Computed values

CuLiNaO8W2 [P1, no. 1] | LDA+U (remark: another spin order may be lower) | total magnetic moment per formula unit: 1.00 μB
Pd2SnSr [P6_3/mmc, no. 194] | r2SCAN | total magnetic moment per formula unit: 0.00 μB
Pt3Tm [Pm-3m, no. 221] | r2SCAN (remark: 4f moments left out) | total magnetic moment per formula unit: 0.00 μB
BRhSc [P-62m, no. 189] | r2SCAN | total magnetic moment per formula unit: 0.00 μB
Hf2S5Se3V2 [Pm, no. 6] | HSE06+D3(BJ) (remark: another spin order may be lower) | total magnetic moment per formula unit: 2.39 μB
Cs2PaSe4Y [P2/m, no. 10] | r2SCAN+rVV10 | total magnetic moment per formula unit: 0.00 μB
Ge3Te2Se [P3m1] | r2SCAN+rVV10 | total magnetic moment per formula unit: 0.00 μB
GeS2 [I-43m, no. 217] | r2SCAN+rVV10 | total magnetic moment per formula unit: 0.00 μB
BTi [Pnma, no. 62] | vdW-DF2 | total magnetic moment per formula unit: 0.00 μB
NaPSn [P3m1, no. 156] | r2SCAN+rVV10 | total magnetic moment per formula unit: 0.00 μB
V6O13 [Fmmm] | r2SCAN (remark: the magnetic order is undecided) | total magnetic moment per formula unit: 0.00 μB
Cr2O13Ta4 [C2/m, no. 12] | PBE | total magnetic moment per formula unit: 0.00 μB